Simulation summary

Compound, Space group, System, Theory, Result
tetragonal Na2Sr2Tl, I4/mmm, "wavelength: 633, thickness: 10", "PBEsol, from the optical spectrum", Drude plasma energy ħω_p 3.96 eV
tetragonal ZrTa6Nb2S, P4/nmm, no spin, GGA-PBE, V/N 18 Å³/atom
GaBNAs, P-6m2, -0.5% biaxial strain in the (0001) plane, LDA, V/N 15 Å³/atom
hexagonal ScIBr, P6_3mc, -, r2SCAN+rVV10, mass per unit volume 4.74 g/cm3; energy relative to competing phases 22 meV per atom; cohesive energy (E_coh) 3.90 eV/atom
triclinic Mn2ScMoO6, P1, -, r²SCAN, mass per unit volume 5.08 g/cm3; energy relative to competing phases 99 meV per atom; cohesive energy (E_coh) 5.76 eV/atom
monoclinic RuC3O3I2, C2/m, -, r2SCAN+rVV10, mass per unit volume 3.77 g/cm3; energy relative to competing phases 63 meV per atom; cohesive energy (E_coh) 5.26 eV/atom
tetragonal TaW2, I4/mmm, -, GGA-PBE, lowest q = 0 optical phonon frequency ν_opt (minus sign if imaginary) 158.3 cm^-1
monoclinic Li4Ni3O6, C2/m, -, r²SCAN, largest atomic magnetic moment 1.58 μB; J_s 0.00 T; energy of the lowest non-ferromagnetic order relative to the ferromagnetic state -1 meV per magnetic atom